First-principles data

When F4̄3m ZnSe(110) contacted by Fm3̄m Co₂MnSi(110) is calculated with r2SCAN+rVV10 with HSE06 band edges (remark: this method failed a lab check: a barrier's change between two metals on one substrate), the electron barrier is 0.134 eV and the hole barrier is 2.21 eV.
When I4/mmm TiAl3(101) on P63mc CdS(10-10), fit 2 is calculated with r2SCAN+rVV10 with HSE06 band edges (remark: this method failed a lab check: a barrier's change between two metals on one substrate), the electron barrier is 0.0466 eV and the hole barrier is 2.14 eV.